Calculated properties

Task: estimate the r2SCAN+rVV10 shifted to the HSE06 gap result for C34H22S4 (space group C2/m).
Answer: calculated onset above band gap 0.00 eV and efficiency of an ideal solar cell 0.5 μm thick by direct absorption 32.7 %